Task: estimate the DFT-r2SCAN result for monoclinic CuAuZn₃ (P2₁/m).
Answer: unit cell volume 144.8 Å³ and number of formula units Z 2

Q: What does DFT-r2SCAN give for tetragonal LaRhSi₃ (I4mm)?
A: The unit cell volume (Z = 2) is 180.0 Å³.

Q: What does GFN1-xTB (tight binding) give for trigonal NbWSSe₃ (P3m1)?
A: The conventional cell volume is 106.9 Å³ and the number of formula units Z is 1.

Task: estimate the DFT-r2SCAN result for Li2MoRuAl4 (P4/mmm).
Answer: cell volume 112.0 Å³, number of atoms in the cell 8 and volume per atom 14.00 Å³

Task: estimate the DFT-HSE06 result for triclinic AlGa₄NP₄ (P1).
Answer: unit cell volume 180.7 Å³, number of atoms in the cell 10 and volume per atom 18.07 Å³

Task: estimate the PET-OMat-S (machine-learned potential) result for tetragonal CeRh₂B₂C (I4/mmm).
Answer: cell volume 151.3 Å³, number of formula units Z 2 and volume per atom 12.61 Å³

Task: estimate the SOGGA result for tetragonal Ti₄Co₄Cu₄Ga₂AlIn (I4̄2m).
Answer: unit cell volume 409.3 Å³, number of formula units Z 2 and volume per atom 12.79 Å³

Q: What does LDA+U give for monoclinic HfSiN₂O (P2₁)?
A: The unit-cell volume is 151.6 Å³ and the number of formula units Z is 2.

Task: estimate the rigid-ion Morse (force field) result for cubic magnesium metasilicate (MgSiO₃) (Pm3̄m).
Answer: unit cell volume (5 atoms) 45.60 Å³

Task: estimate the DFT-PBEsol result for LuAg5 (C2/m).
Answer: volume of the unit cell (12 atoms) 215.7 Å³

Task: estimate the DFT-PBEsol result for HfCu2In (Fm-3m).
Answer: cell volume V (Z = 4) 250.5 Å³ and volume per atom 15.66 Å³

Task: estimate the DFT-r2SCAN result for orthorhombic BaCuCmS₃ (Cmcm).
Answer: conventional cell volume (24 atoms) 573.6 Å³

Q: What does SevenNet-l3i5 (machine-learned potential) give for cubic CsSrWNbO₆ (F4̄3m)?
A: The cell volume (Z = 4) is 564.4 Å³.

Q: What does DFT-r2SCAN give for orthorhombic La₂MgAl (Imm2)?
A: The unit cell volume is 229.4 Å³ and the number of atoms in the cell is 8.

Q: What does DFT-r2SCAN give for rhombohedral Pb₃GeSe₄ (R3̄m)?
A: The unit-cell volume (hexagonal axes, Z = 3) is 661.9 Å³ and the volume per atom is 27.58 Å³.

Q: What does DFT-r2SCAN give for Sr3GaN3 (P63/m)?
A: The conventional cell volume (14 atoms) is 268.4 Å³ and the volume per atom is 19.17 Å³.

Q: What does DFT (LDA) give for rhombohedral Al₅N₃P₂ (R3̄m)?
A: The volume of the conventional unit cell (hexagonal axes, 30 atoms) is 322.5 Å³.

Q: What does DFT-HSE06 give for rhombohedral InFeB₂O₆ (R3̄) (remark: not the ground state)?
A: The unit cell volume (hexagonal axes, Z = 3) is 291.2 Å³ and the volume per atom is 9.708 Å³.

Q: What does MACE-MPA-0 (machine-learned potential) give for orthorhombic IrMoO₅ (Amm2)?
A: The unit cell volume (14 atoms) is 190.7 Å³ and the volume per atom is 13.62 Å³.

Task: estimate the DFT-r2SCAN result for hexagonal Lu₃NiGa₂Mg₃ (P6̄2m).
Answer: cell volume V (9 atoms) 184.7 Å³ and volume per atom 20.52 Å³

Q: What does PET-OMat-S (machine-learned potential) give for trigonal SnSi₅C₆ (P3m1)?
A: The volume of the unit cell (12 atoms) is 136.9 Å³.

Q: What does DFT-r2SCAN give for rhombohedral RbWBr₆ (R3̄m)?
A: The unit-cell volume (hexagonal axes) is 803.5 Å³ and the number of atoms in the cell is 24.

Task: estimate the DFT-PBEsol result for rhombohedral magnesium germanium nitride (MgGeN₂) (R3̄m).
Answer: unit-cell volume (hexagonal axes, Z = 3) 113.5 Å³ and volume per atom 9.462 Å³

Q: What does SevenNet-0 (machine-learned potential) give for rhombohedral barium hexafluoroiridate(IV) (BaIrF₆) (R3̄m)?
A: The cell volume (hexagonal axes) is 373.9 Å³ and the number of formula units Z is 3.